{"compound": "tetragonal CaCu2O4", "space_group": "I41/a", "system": "oxygen monovacancy (V_O)", "method": "r2SCAN with HSE06 band edges", "remark": "further charges may be stable", "zero phonon line (electron capture at charge +2) [eV]": 1.55, "relaxation energy (electron capture at charge +2) [eV]": 0.17, "mean phonon energy (electron capture at charge +2) [meV]": 57, "lower bound on the Huang Rhys factor (electron capture at charge +2)": 2.9, "classical barrier to nonradiative capture (electron capture at charge +2) [eV]": 2.84, "emission peak if radiative (electron capture at charge +2) [eV]": 1.38}